Simulation summary

Within r²SCAN, Al2Ge2O7 (space group P21/c) is found to have a bulk modulus of 133 GPa.
orthorhombic SrBi2Ta2O9(100) covered by cubic AlAs(100) was studied in r2SCAN+rVV10, where its work of separation equals 2.92 J/m², its shortest distance across equals 1.75 Å and its interface dipole equals 0.65 eV.
Electrons in BaAgRhF6 (space group P312) was studied in r2SCAN+SOC (remark: The electrons are so heavy that they may hop rather than move in bands, which the calculation assumes), where its Seebeck coefficient at 600 K (doping 1e+18 per cm³) equals -814 μV/K, its Seebeck coefficient at 600 K (doping 1e+19 per cm³) equals -615 μV/K, its Seebeck coefficient at 600 K (doping 1e+20 per cm³) equals -417 μV/K and its Seebeck coefficient at 600 K (doping 1e+21 per cm³) equals -218 μV/K.
Within HSE, the (11-20) rhombohedral AuIn4Sb surface (space group R-3m) (d_slab = 9.2 Å) (remark: doubtful: it includes the strain energy of another functional's geometry) is found to have a surface energy of 0.41 J/m2.
Within r2SCAN+U, orthorhombic SrMn3(PO4)3 (space group Imma) is found to have a mean on site force constant (Sr) of 84 N/m, a mean on site force constant (Mn) of 203 N/m, a mean on site force constant (P) of 972 N/m and a mean on site force constant (O) of 324 N/m.
Within r2SCAN+U+rVV10, MnNH·NH3 (space group P21/c) is found to have a bulk modulus of 21 GPa.
Within r2SCAN+rVV10, hexagonal Ti3Se4(10-10) covered by cubic CoSi2(111) is found to have a shortest distance across of 2.46 Å and a contact potential of 1.58 eV.
Within r²SCAN, tetragonal LiBeP (space group P4/nmm) is found to have a magnetic moment of 0.00 μB/atom.
Within r²SCAN, hexagonal PdCu3Ga3 (space group P63/m) is found to have a width of hyperbolic range of 0.00 eV and a mean interband ε2 from 800 to 2500 nm of 32.
Within r²SCAN, tetragonal Ca2RuPt3Si4 (space group P-4m2) is found to have a colour CIELAB (L*) of 81, a colour CIELAB (a*) of -1, a colour CIELAB (b*) of 5 and a colour CIELAB (C*) of 6.
Within r2SCAN+rVV10, tetragonal Ba2ZnN2(110) covered by tetragonal CuGaSe2(101) is found to have a work of separation of 1.34 J/m², a shortest distance across of 1.90 Å and an interface dipole of 2.69 eV.
Migration of the chlorine interstitial in Si2N2O (orthorhombic, singly positive) was studied in r²SCAN (remark: this method missed its lab check), where its migration barrier (along [0 0 1]) equals 0.76 eV.
tetragonal Be2SnSiAs4 (space group I-4) was studied in r²SCAN, where its formation energy equals -0.26 eV/atom.
amorphous La61Hf20Al19 oxide was studied in r2SCAN+rVV10 (remark: a learned potential made the glass), where its density equals 6.441 g/cm³, its Young's modulus equals 92.049 GPa, its mean coordination of the cations equals 6.154, its mean bond length equals 2.319 Å and its formation energy equals -3.658 eV/atom.
Pt2AgIn (space group P4/mmm) was studied in r²SCAN, where its plasma frequency equals 4.63 eV, its rms Fermi velocity equals 7.47 ×10⁵ m/s, its resistivity times mean free path equals 18.2 ×10⁻¹⁶ Ω m², its lowest plasma frequency equals 4.14 eV, its highest plasma frequency equals 5.48 eV and its resistivity times mean free path along best axis equals 13.9 ×10⁻¹⁶ Ω m².
Within r2SCAN+rVV10 with HSE06 band edges, a cubic Li2Se(111)/rhombohedral SnSb2Te4(0001) junction is found to have a valence offset (film less substrate) of -0.52 eV and a conduction offset (film less substrate) of 2.94 eV.
monoclinic Nb2OF8 (space group P2/c) was studied in r2SCAN+rVV10 shifted to the HSE06 gap, where its refractive index at 589 nm (nearly perpendicular to the ab plane) equals 1.63, its refractive index at 589 nm (along b) equals 1.67 and its refractive index at 589 nm (at 4° from a) equals 1.74.
A nitrogen substitutional on oxygen (NO) in monoclinic InGaZnO4 (space group P2/m) (compositionally ordered alloy) was studied in PBE0, where its metastable transition level above valence band (+3/+2) equals 1.41 eV.
Ca2Ag4Zn3Ga (space group P-4m2) was studied in r²SCAN, where its formation energy equals -0.22 eV/atom.
monoclinic CsNpV2O8 (space group C2/m) was studied in r²SCAN, where its hole mass (along b) equals 1.9 m_e and its hole mass (along a) equals 6.8 m_e.
a trigonal Te(10-10)/tetragonal PbClF(001) junction was studied in r2SCAN+rVV10 with HSE06 band edges, where its valence offset (film less substrate) equals 3.47 eV and its conduction offset (film less substrate) equals -0.401 eV.
P42/mnm TiO2(100) on P42/ncm AuI(001) was studied in r2SCAN+rVV10, where its work of separation equals 0.190 J/m², its shortest distance across equals 3.05 Å and its interface dipole equals 0.249 eV.
orthorhombic HfZr3Ge2 (space group Fmm2) was studied in r²SCAN, where its elastic constant (C44) equals 84.4 GPa, its elastic constant (C55) equals 112 GPa and its elastic constant (C66) equals 111 GPa.
Within r²SCAN, tetragonal Ti3Co4Sn (space group P4/mmm) is found to have a sizes of spin moments (with spin-orbit coupling, Co) of 1.34 μB and a net spin moment (with spin-orbit coupling) of 3.96 μB per formula unit.